DFT results

Within MACE-MPA-0 (machine-learned potential), NbRh in Pm$\bar{3}$m (remark: without LO-TO splitting) is found to have a top zone-centre optical mode of 46 cm⁻¹.
Within vdW-DF-cx, Pb4Bi2O in I4/mmm (remark: without LO-TO splitting) is found to have a top zone-centre optical mode of 187 cm⁻¹.